DFT results

[DFT-r2SCAN] orthorhombic Ca2LaMoO5N (Cmc21): total magnetic moment = 0.00 μB/formula unit